Computed values

U4Ir4GaSn (P4/m)
functional: MACE-MPA-0 (machine-learned potential)
polycrystalline transverse sound velocity: 1.534 km/s
Debye temperature from elastic wave velocities: 188.4 K